At the r²SCAN level, CsCl-type RhHf shows a total magnetic moment of 0.00 μB per formula unit.

According to r²SCAN, cobalt palladium sulfide (CoPd7S2) (P1, triclinic) has a net magnetic moment of 0.00 μB per formula unit.

At the GGA-PBE level, KPo (P63/mmc) shows a net magnetic moment of 0.00 μB per formula unit.

According to PBE+U, lead chromium oxide (Pb2CrO4) (I41/acd, tetragonal) has a magnetic moment of 0.00 μB/formula unit.

At the GGA-PBE level, strontium ruthenium rhodium arsenide (SrRu3Rh3As4) (P-6m2, hexagonal) shows a total magnetic moment of 0.00 μB/formula unit.

According to HSE, ZnLi6ON2 (R-3m, rhombohedral) has a net magnetic moment per formula unit of 0.00 μB.

According to GGA-PBE, potassium lead lutetium fluoride (KPbLuF6) (Cmc21, orthorhombic) has a net moment per formula unit of 0.00 μB.

According to r²SCAN, Ca7Mg intermetallic (Im-3m, cubic) has a magnetic moment of 0.00 μB per formula unit.

At the r²SCAN+rVV10 level, KAuS2H2 (C2, monoclinic) shows a total magnetic moment per formula unit of 0.00 μB.

At the BEEF-vdW level, Rh3Co5 intermetallic (Pmm2, orthorhombic) (remark: another spin order may be lower) shows a net magnetic moment per formula unit of 10.29 μB.

According to DSH, Gd2CN2O2 (P-3m1) (remark: other calculations of this phase find no net moment) has a net magnetic moment per formula unit of 14.0 μB.

According to r²SCAN, Mg2Cu3Zn intermetallic (P63/mmc, hexagonal) has a total magnetic moment of 0.00 μB per formula unit.